With GGA-PBE, we obtain for WC-type ZrTe a unit-cell volume (Z = 1) of 48.51 Å³ and a volume per atom of 24.26 Å³.
With rev-vdW-DF2, we obtain for InSbTe3 in R3m a unit-cell volume (hexagonal axes, 15 atoms) of 479.5 Å³.
Calculations on SrScPO in Pmc21 with SG4 yield a unit-cell volume of 184.6 Å³ and a number of atoms in the cell of 8.
With r²SCAN, we obtain for Sc4NSe3 in Cmmm a unit-cell volume (16 atoms) of 289.0 Å³.
With r²SCAN, we obtain for YMgRh4Ga2 in P4/mmm a unit-cell volume of 121.4 Å³ and a number of atoms in the cell of 8.
With r²SCAN, we obtain for TiNiRhAl in F-43m a unit-cell volume (Z = 4) of 213.9 Å³ and a volume per atom of 13.37 Å³.
With r²SCAN+rVV10, we obtain for Ta5S8 in C2/m a unit-cell volume of 467.2 Å³, a number of atoms in the cell of 26 and a volume per atom of 17.97 Å³.
With r²SCAN, we obtain for Cs2Mo2O7 in Cmce a unit-cell volume of 1807 Å³ and a number of atoms in the cell of 88.
With MEAM (force field), we obtain for Mo3Pt5 in P4/mmm (remark: doubtful: it relaxed to a cell whose proportions differ from the given one's by over 8%) a unit-cell volume of 118.8 Å³ and a number of atoms in the cell of 8.
With GGA-PBEsol, we obtain for Sr3Ga3Si2AsO14 in P321 a unit-cell volume of 290.5 Å³, a number of atoms in the cell of 23 and a volume per atom of 12.63 Å³.
With r²SCAN, we obtain for Na3NbO4 in P2/c a unit-cell volume (16 atoms) of 192.5 Å³.
Calculations on Zr5In2C3 in R-3m with r²SCAN yield a unit-cell volume (hexagonal axes, 30 atoms) of 520.5 Å³.
Calculations on beta-NaS with r²SCAN yield a unit-cell volume (8 atoms) of 174.0 Å³ and a volume per atom of 21.75 Å³.
Calculations on In7Si2 in C2/m with r²SCAN yield a unit-cell volume of 1856 Å³, a number of formula units Z of 8 and a volume per atom of 25.78 Å³.
With LDA, we obtain for GaAlPAs in R3m a unit-cell volume (hexagonal axes, 12 atoms) of 252.2 Å³ and a volume per atom of 21.02 Å³.
With GGA-PBEsol, we obtain for Rb3TeF in Pm-3m a unit-cell volume of 163.5 Å³ and a number of formula units Z of 1.
With r²SCAN+U+rVV10, we obtain for RbCdCrBr6 in P312 a unit-cell volume (9 atoms) of 303.4 Å³.
Calculations on SnS2 in Pnnm with GGA-PBEsol yield a unit-cell volume (Z = 2) of 144.7 Å³.
With GGA-PBEsol, we obtain for MgGePb2N4 in C2 a unit-cell volume of 243.2 Å³, a number of formula units Z of 2 and a volume per atom of 15.20 Å³.
Calculations on TaNi2As2 in P-3m1 with r²SCAN+rVV10 yield a unit-cell volume of 74.70 Å³ and a number of atoms in the cell of 5.
Calculations on NaAg(NO3)F in P212121 with r²SCAN yield a unit-cell volume of 369.9 Å³ and a number of formula units Z of 4.
With MACE-MPA-0 (machine-learned potential), we obtain for MgCo3O4 in Amm2 (remark: not the ground state) a unit-cell volume of 204.8 Å³ and a number of formula units Z of 2.
With r²SCAN, we obtain for Mg2Ni3Sn3 in P63/mcm a unit-cell volume (Z = 2) of 277.8 Å³.
With r²SCAN, we obtain for Ti7Ru6Os3Sb4 in R3m a unit-cell volume (hexagonal axes, 120 atoms) of 1938 Å³.
With SevenNet-0 (machine-learned potential), we obtain for Rb2IrCl2Br4 in I4/mmm a unit-cell volume (18 atoms) of 597.3 Å³.
Calculations on Bi2PdHfO6 in P21/c with r²SCAN yield a unit-cell volume (Z = 8) of 1130 Å³.
With SevenNet-l3i5 (machine-learned potential), we obtain for Co2Si in Pnma a unit-cell volume of 127.9 Å³ and a number of atoms in the cell of 12.
With GGA-PBEsol, we obtain for Cu2Ga2Sn in P-3m1 a unit-cell volume (5 atoms) of 85.89 Å³ and a volume per atom of 17.18 Å³.
Calculations on B20 RuSi with LDA yield a unit-cell volume of 102.2 Å³ and a number of atoms in the cell of 8.
Calculations on Fe8Co4NiPd3 in Pmm2 with PET-OMat-S (machine-learned potential) yield a unit-cell volume (Z = 1) of 197.5 Å³ and a volume per atom of 12.35 Å³.
Calculations on V3PdN in Pm-3m with HSE12s yield a unit-cell volume of 58.20 Å³ and a number of atoms in the cell of 5.
Calculations on BaCaTi2O6 in P4/mmm with MACE-MPA-0+D3(BJ) (machine-learned potential) yield a unit-cell volume (10 atoms) of 121.9 Å³.